{"formula": "Gd2MgSe4", "sg": "I-42d", "xc": "r2SCAN meta-GGA", "unit cell volume [Å³]": 793.8, "number of formula units Z": 4}
{"formula": "ScTi₃C₄", "sg": "#65", "xc": "DFT (PBEsol)", "unit cell volume [Å³]": 166.6, "number of atoms in the cell": 16}
{"formula": "LiAg2Sn", "sg": "P42/mmc", "xc": "DFT (PBEsol)", "volume of the conventional unit cell (Z = 4) [Å³]": 284.4}
{"formula": "UAsSe", "sg": "#129", "xc": "DFT (PBE)", "unit cell volume (6 atoms) [Å³]": 133.6}
{"formula": "ordered Hf₀.₂₅Ti₀.₇₅Sb₀.₅As₀.₅", "sg": "#156", "xc": "r2SCAN meta-GGA", "cell volume V [Å³]": 158.2, "number of atoms in the cell": 8}
{"formula": "Hf₃PAs", "sg": "#63", "xc": "HSE06 hybrid DFT", "conventional cell volume (Z = 4) [Å³]": 388.0, "volume per atom [Å³]": 19.40}
{"formula": "MgCoB", "sg": "#129", "xc": "DFT (PBEsol)", "unit cell volume (6 atoms) [Å³]": 68.58, "volume per atom [Å³]": 11.43}
{"formula": "LaBiAl2O6", "sg": "P-3m1", "xc": "DFT (PBE)", "unit-cell volume (Z = 1) [Å³]": 135.0}
{"formula": "NaTlBr4", "sg": "P212121", "xc": "r²SCAN+rVV10", "cell volume (24 atoms) [Å³]": 756.5}
{"formula": "D022 NbPd3", "sg": "I4/mmm", "xc": "r2SCAN meta-GGA", "volume of the conventional unit cell [Å³]": 122.1, "number of formula units Z": 2}
{"formula": "OsO₂", "sg": "#136", "xc": "r2SCAN meta-GGA", "volume of the conventional unit cell [Å³]": 63.69, "number of atoms in the cell": 6, "volume per atom [Å³]": 10.62}
{"formula": "Mn₂NbTe₄", "sg": "#12", "xc": "DFT (PBEsol)", "cell volume V [Å³]": 316.5, "number of atoms in the cell": 14}
{"formula": "IrRhGa₄", "sg": "#123", "xc": "MS-B86bl", "cell volume V (6 atoms) [Å³]": 100.9, "volume per atom [Å³]": 16.81}
{"formula": "Fe₄STe₃", "sg": "#99", "xc": "r²SCAN+rVV10", "volume of the unit cell [Å³]": 170.8, "number of formula units Z": 1}
{"formula": "SrYLuF₈", "sg": "#5", "xc": "r2SCAN meta-GGA", "unit-cell volume (Z = 2) [Å³]": 285.4}
{"formula": "pyrite-type SnO₂", "xc": "r2SCAN meta-GGA", "cell volume (Z = 4) [Å³]": 133.4}
{"formula": "CoPd5Si3", "sg": "Amm2", "xc": "DFT (PBEsol)", "unit cell volume [Å³]": 242.3, "number of formula units Z": 2}
{"formula": "Ta2WSiC4", "sg": "P3m1", "xc": "HSE06 hybrid DFT", "unit cell volume (Z = 1) [Å³]": 102.0}
{"formula": "ordered Hf₀.₅Ti₀.₅Al₃", "sg": "#123", "xc": "AM05", "unit cell volume [Å³]": 128.1, "number of atoms in the cell": 8}
{"formula": "Sr2Fe2OSe2F2", "sg": "I4/mmm", "xc": "DFT (PBEsol)", "unit cell volume (18 atoms) [Å³]": 298.8}
{"formula": "La2Cu3AuGe4", "sg": "P-4m2", "xc": "r2SCAN meta-GGA", "volume of the unit cell (10 atoms) [Å³]": 188.0}
{"formula": "LaAgIn2", "sg": "R3m", "xc": "HSE06 hybrid DFT", "conventional cell volume (hexagonal axes) [Å³]": 303.7, "number of formula units Z": 3, "volume per atom [Å³]": 25.30}
{"formula": "ordered Zn₀.₇₅Hg₀.₂₅S₀.₅Se₀.₅", "sg": "#5", "xc": "Stillinger-Weber (force field)", "unit-cell volume [Å³]": 362.4, "number of atoms in the cell": 16, "volume per atom [Å³]": 22.65}
{"formula": "MgSc₄N₄", "sg": "#87", "xc": "r2SCAN meta-GGA", "unit-cell volume (Z = 2) [Å³]": 228.2}
{"formula": "SrCuTeO₆", "sg": "#163", "xc": "BEEF-vdW", "unit cell volume (Z = 2) [Å³]": 256.9}
{"formula": "ordered Hg₀.₂₅Mg₀.₇₅S₀.₇₅Se₀.₂₅", "sg": "#156", "xc": "r2SCAN meta-GGA", "cell volume V (8 atoms) [Å³]": 194.1}
{"formula": "MgAu2HfO4", "sg": "Pbcm", "xc": "r2SCAN meta-GGA", "unit cell volume [Å³]": 432.6, "number of atoms in the cell": 32}
{"formula": "Co₃Rh₅Zn₄B₄", "sg": "#1", "xc": "r2SCAN meta-GGA", "volume of the unit cell [Å³]": 178.4, "number of atoms in the cell": 16}
{"formula": "Sn₃Ge₂As₂Te₅", "sg": "#8", "xc": "rev-vdW-DF2", "cell volume (24 atoms) [Å³]": 697.2}
{"formula": "MnScF₆", "sg": "#15", "xc": "r²SCAN+U", "volume of the unit cell (Z = 8) [Å³]": 874.9, "volume per atom [Å³]": 13.67}
{"formula": "Ta₃W₂Ru", "sg": "#123", "xc": "DFT (PBEsol)", "unit cell volume [Å³]": 97.19, "number of atoms in the cell": 6}
{"formula": "Nb₃MnSi₂Sn₂", "sg": "#187", "xc": "PET-OMat-S (machine-learned potential)", "unit-cell volume (16 atoms) [Å³]": 296.6}